First-principles data

Compound & Symmetry & System & Functional & Remark & Calculated band gap E$_g$ [eV] \\
\hline
Ba$_3$MgMo$_2$O$_9$ & C2 & - & r2SCAN+U & - & 0.85 \\
WTiSiGe$_3$ & C2 & - & r2SCAN & - & 0.00 \\
WFeRuIr & Pmmm & - & r2SCAN & - & 0.00 \\
Ba3Sn2 & P43212 & start: r²SCAN & GW (G₀W₀@r2SCAN) & - & 0.77 \\
ErScNi & Pnma & - & BEEF-vdW & 4f levels left out & 0.00 \\
Cu$_2$SnBr$_6$ & R-3 & under 8 GPa & PBEsol+D3(BJ) & - & 0.31 \\
Fe3N3H2 & P1 & - & r2SCAN & - & 0.14 \\
Ca$_2$MgSe$_3$ & P-3m1 & - & PBEsol & - & 2.04 \\
Ba3ScAl2O8 & C2/m & - & HSE06 & - & 2.13 \\
Pd7SnBi2As2 & I4/mmm & - & r2SCAN & - & 0.00 \\
carbon dioxide (CO$_2$) & P4$_2$/mnm & - & LDA & - & 6.46 \\
CdSnSSe & R-3m & - & HSE03 & - & 0.49 \\